r2SCAN gives ZnCoKH6 (No. 149) a calculated bandgap of 2.0 eV.

r2SCAN predicts that Ni3Cu (P-6m2) has an average net Bader charge per Ni atom of -0.01 e and an average net Bader charge per Cu atom of 0.02 e.

r2SCAN predicts that HgCd5SSe5 (No. 146) has a ΔHf of -0.7 eV per atom.

WC predicts that MgCdTe2 (P-4m2) has a calculated bandgap of 1.4 eV.

r²SCAN+U predicts that CuAg2BrCl3 (No. 166) has an electric field gradient Vzz at Cu of 3.27 ×10²¹ V/m², an asymmetry parameter η of the Cu EFG tensor of 0.00, a magnitude of the Cu quadrupole coupling constant of 17.4 MHz, a highest nuclear quadrupole resonance frequency of copper of 8.70 MHz, an electric field gradient Vzz at Br of 19.3 ×10²¹ V/m² and an asymmetry parameter η of the Br EFG tensor of 0.00.

HSE06 predicts that In2Au2MgCa (No. 164) (remark: without LO-TO splitting) has an ω_max(Γ) of 204 cm-1.

r2SCAN predicts that GdCd4O10B3 (No. 8) has an electric field gradient Vzz at Gd of -16.6 ×10²¹ V/m², an asymmetry parameter η of the Gd EFG tensor of 0.87, a magnitude of the Gd quadrupole coupling constant of 509 MHz and a highest nuclear quadrupole resonance frequency of gadolinium of 285 MHz.

HSE06 predicts that NiMgF5 (No. 15) has a largest sphere-integrated Ni moment magnitude of 0.85 Bohr magnetons.